Calculated properties

Calculations on monoclinic K3WF7 (Cm) with r²SCAN+U yield a density-of-states mass of conduction electrons of 0.41 mₑ, an effective DOS Nc (T = 300 K) of 6.5e+18 cm⁻³, an energy distance to the next-lowest conduction band with the same spin orientation of 0.27 eV, an energy distance to the bottom of the conduction band of opposite spin of 0.18 eV, a hole DOS effective mass of 18 mₑ and an effective valence band density of states (300 K) of 1.8e+21 cm⁻³.

Calculations on tetragonal Sr3MgZn2 (P4/mmm) with r2SCAN meta-GGA yield a ΔEf of -0.12 eV/atom.